According to r2SCAN, Cu8Pt(BC4N4)7(CN)4 in P-42m has a ρ_calc of 2.11 g/cm3, an E_hull (compound itself excluded from the hull) of 501 meV per atom, a cohesion energy of 5.72 eV per atom and a Fermi-level density of states of 0.25 per eV per atom.